r2SCAN run on Cu₂YAs₂O₄Te₂ (C2/m, no. 12) finished: net spin moment = 0.00 μB per atom
r2SCAN+rVV10 run on Hg3Tl4O2 (C2/m) finished: computed electronic band gap E_g with SOC included = 0.00 eV
HSE06 + SOC run on CaAg4F6 (P1), holes (remark: The holes are so heavy that they may hop rather than move in bands, which the calculation assumes) finished: peak τ-scaled power factor σS²/τ at 300 K = 9.7 ×10¹⁰ W/(m K² s), peak τ-scaled power factor σS²/τ at 600 K = 8.7 ×10¹⁰ W/(m K² s), peak τ-scaled power factor σS²/τ at 900 K = 7.7 ×10¹⁰ W/(m K² s)
HSE06 run on TiIn₆MgNa₈S₁₆ (R3̄m, no. 166) finished: calculated density = 3.65 g/cm³, ΔE vs. competing phases = 31 meV atom⁻¹